At the RPBE level, α-IrLi<sub>2</sub>O<sub>3</sub> shows a magnetic moment per atom of 0.0 μ_B/atom.
At the r2SCAN meta-GGA level, Sc3Mo4 in I4/mmm shows a Sc 3d PDOS at E<sub>F</sub> (states/eV/Sc atom) of 0.76 and a Mo 4d PDOS at E<sub>F</sub> (states/eV/Mo atom) of 0.64.
At the r2SCAN meta-GGA level, barium silver germanide (Ba<sub>6</sub>Ag<sub>5</sub>Ge) in Immm shows a compression modulus of 26 GPa.
According to r²SCAN with HSE06 band edges, Ge substituting for As in zinc-blende AlAs in F-43m (at the allowed chemical potentials that minimize its formation energy) has a formation energy at the VBM for charge state +2 of 1.24 eV, a formation energy at the VBM for charge state +1 of 0.94 eV, a formation energy at the VBM for charge state 0 of 1.02 eV and a formation energy at the VBM for charge state -1 of 1.66 eV.
At the r²SCAN+rVV10 level, C17H14N4OS in P-1 shows a nearest-neighbour C–H distance of 1.08 angstrom, a nearest-neighbour C–O distance of 1.22 angstrom, a nearest-neighbour C–N distance of 1.29 angstrom, a first-neighbor distance r(C–C) of 1.38 angstrom and a nearest-neighbour C–S distance of 1.76 angstrom.
At the BEEF-vdW level, strontium calcium sulfide (SrCa<sub>3</sub>S<sub>4</sub>) in Cmmm shows a lowest zone-centre optic mode frequency (negative when imaginary) of 104.8 1/cm.
At the r²SCAN+rVV10 level, Tl2ReI2Cl4 in C2/m shows an EFG tensor eigenvalue V<sub>zz</sub> for I of 40.7 ×10²¹ V/m², an EFG asymmetry parameter η at the I site of 0.03, an absolute value of eQV_zz/h at the iodine nucleus of 678 MHz, a highest-frequency I NQR line of 203 MHz, an EFG tensor eigenvalue V<sub>zz</sub> for Cl of 13.2 ×10²¹ V/m² and an EFG asymmetry parameter η at the Cl site of 0.05.
At the r2SCAN meta-GGA level, yttrium bismuth iridium oxide (Y<sub>2</sub>BiIrO<sub>8</sub>) in Cmmm shows an average net Bader charge per Y atom of 2.27 e, an average net Bader charge per Bi atom of 2.47 e, an average net Bader charge per Ir atom of 2.18 e and an average net Bader charge per O atom of -1.15 e.